Simulation summary

Formula, Space group, Theory, Width of hyperbolic range [eV], Mean interband ε2 from 800 to 2500 nm
tetragonal ScY2Ca, "P4/mmm, #123", DFT (r2SCAN), 0.00, 34
monoclinic Sn2In6Zn, "C2/m, #12", DFT (r2SCAN), 0.00, 102
Mg2SbS, R-3m, DFT (r2SCAN), 0.95, 2.2
trigonal Ti6KS8, "P-3, #147", DFT (r2SCAN), 0.00, 27